DFT results

Calculations on Sn$_3$SiGe$_4$ (Amm2) (+1% (100) biaxial strain) with MACE-MPA-0 (machine-learned potential) yield a frequency of the lowest Γ-point optical mode (negative values denote imaginary frequencies) of 44.32 cm⁻¹. Calculations on Li$_2$CrF$_4$ (C2/m) with HSE06 yield a d$_{avg}$ (F site to first-shell neighbours) of 2.144 Å. With r2SCAN+rVV10, we obtain for As$_2$Se$_3$ (C2/m) a magnetization M of 0.00 Bohr magnetons per atom. Calculations on Zr vacancy in Sr6CaZr(BO3)6 (R-3) (in the growth that favours it most) with r2SCAN with HSE06 band edges yield a formation energy in the 0 charge state with the Fermi level at the valence band maximum of 5.85 eV, a formation energy in the -3 charge state with the Fermi level at the valence band maximum of 10.35 eV and a formation energy in the -4 charge state with the Fermi level at the valence band maximum of 13.06 eV. With PBEsol, we obtain for TiCu4Al3 (I4/mmm) a frequency of the lowest Γ-point optical mode (negative values denote imaginary frequencies) of 113.7 cm⁻¹. Calculations on MgTi$_2$FeIr$_2$Ga$_2$ (P-4m2) with r2SCAN yield a Ti quadrupolar coupling magnitude of 8.29 MHz, a highest-frequency Ti NQR line of 1.66 MHz, an electric field gradient V$_{zz}$ at Fe of -0.30 ×10²¹ V/m², an asymmetry parameter of the electric field gradient at Fe of 0.00, an electric field gradient V$_{zz}$ at Ga of -0.51 ×10²¹ V/m² and an asymmetry parameter of the electric field gradient at Ga of 0.23. Calculations on a neutral Ti vacancy in Ti3C2N (Immm) (site 4i at 0 0 0.33, Ti-rich) with r2SCAN yield an E$_f$ (unrelaxed) of 7.36 eV and a Δμ$_{tot}$ of 0.0 Bohr magnetons. Calculations on a NaZnPO$_4$(10-2) slab (P2$_1$/c) with r2SCAN+rVV10 yield a surface formation energy of 0.62 J m-2. With HISS, we obtain for MgHfZnGa (Pmmm) (fixed MgTiZnGa cell) a calculated electronic band gap of 0.00 eV. With r2SCAN, we obtain for LiPr2OsO6 (P21/c) (remark: 4f levels left out) an E_above_hull of 0.0 meV per atom, a volumetric mass density of 7.76 g/cm3, a total magnetic moment without the 4f contribution of 0.00 μB per formula unit and a heat of formation with spin-orbit effects included of -2.637 eV atom⁻¹. Calculations on YMg$_4$Cu$_2$ (P4$_2$/mnm) with r2SCAN yield an electric field gradient V$_{zz}$ at Y of 5.79 ×10²¹ V/m², an asymmetry parameter of the electric field gradient at Y of 0.32, an electric field gradient V$_{zz}$ at Mg of -0.86 ×10²¹ V/m², an asymmetry parameter of the electric field gradient at Mg of 0.16, a Mg quadrupolar coupling magnitude of 4.14 MHz and a highest-frequency Mg NQR line of 1.24 MHz. Calculations on Hf$_4$VIn$_3$ (P4/mmm) with r2SCAN yield an abs(m$_{spin}$) on V (SOC) of 1.96 Bohr magnetons. Calculations on SrSnSe$_2$ (P2$_1$/m) with r2SCAN+rVV10 yield an effective hole mass parallel to b of 0.15 m0, an a-axis hole mass m$_h$,a of 0.16 m0 and a c-axis hole mass m$_h$,c of 3.7 m0. Calculations on TaMo$_4$S$_{10}$ (Cm) with rVV10 yield a formation energy per atom of -1.01 eV atom⁻¹. Calculations on Co$_3$NiIr$_5$Pt (Pm) (double counting: fixed, bands: pbesol, kelvin: 600) with PBEsol+DMFT at 600 K with a fixed double counting, paramagnetic yield a DMFT spectral gap in the paramagnetic state of 0.0 eV, an effective mass enhancement from dynamical mean-field theory of 1.91, a Sommerfeld coefficient γ per formula unit from DMFT of 98.3 mJ/(mol K²), a maximum persistent local magnetic moment along one axis in the paramagnetic state (DMFT) of 1.07 Bohr magnetons and a largest single-axis instantaneous local moment from dynamical mean-field theory of 1.73 Bohr magnetons. Calculations on the V$_{Mg}$ defect in pyrite-type MgTe$_2$ (growth conditions most conducive to defect formation) with r2SCAN+rVV10 with HSE06 band edges (remark: further charges may be stable) yield a formation energy in the +2 charge state with the Fermi level at the valence band maximum of 2.43 eV, a formation energy in the 0 charge state with the Fermi level at the valence band maximum of 1.89 eV, a formation energy in the -1 charge state with the Fermi level at the valence band maximum of 2.15 eV and a formation energy in the -2 charge state with the Fermi level at the valence band maximum of 2.62 eV. With r2SCAN+U, we obtain for A-site-ordered perovskite LaCu$_3$Cr$_4$O$_{12}$ a speed of sound (longitudinal) of 7.92 km s⁻¹, a speed of sound (transverse waves) of 4.47 km s⁻¹, an average sound speed v$_{avg}$ of 4.97 km s⁻¹, a Debye temperature of 692 K and a κ$_{min}$ of 2.0 W/(m K). Calculations on TaNbW$_2$ (Imm2) with PBEsol (remark: without LO-TO splitting) yield a maximum zone-center phonon frequency (no LO-TO splitting) of 243 cm⁻¹. Calculations on SrLaCuSeS$_2$ (Cmcm) with r2SCAN+rVV10 yield a dE_g/dP of 3.7 meV/GPa, a calculated volume deformation potential of the band gap a$_V$ of -0.18 eV, a calculated direct band gap deformation potential ∂E$_g$,dir/∂ln V of -0.62 eV and a K of 48.0 GPa. With r2SCAN+rVV10, we obtain for BiGa$_2$O$_5$ (Pmc2$_1$) a magnetization M of 0.00 Bohr magnetons per atom. With r2SCAN+rVV10, we obtain for Ba4In2Te2S5 (P4/mbm) (at 600 K) a force from third-order IFCs as % of that from second-order IFCs at classical thermal displacements of 28, a percent of heat-carrying phonon scattering due to four-phonon processes of 12 and a percentage of κ$_{lat}$ carried by phonon coherences of 20. With r2SCAN, we obtain for YB$_2$C$_2$ (P4/mbm) an electric field gradient V$_{zz}$ at C of 1.88 ×10²¹ V/m² and an asymmetry parameter of the electric field gradient at C of 0.19. Calculations on a Mn$_3$Ga$_4$(0001) slab (R-3m) (13.0 Å thick layer) with HISS (remark: doubtful) yield a vacuum work function of 5.11 eV. Calculations on hole carriers in Si$_2$SeS$_3$ (Cm) with HSE06 + spin-orbit coupling yield a maximum PF/τ at 300 K of 11 ×10¹⁰ W/(m K² s), a maximum PF/τ at 600 K of 23 ×10¹⁰ W/(m K² s) and a maximum PF/τ at 900 K of 30 ×10¹⁰ W/(m K² s).